At the GGA-PBEsol level, Ir₂NiAu₂ (space group R3̄m, no. 166) shows a Debye temperature from elastic constants of 304.7 K.
At the DFT-LDA level, RbCsSc₂Te₄ (space group P6̄m2, no. 187) shows a Debye temperature from elastic constants of 208.6 K.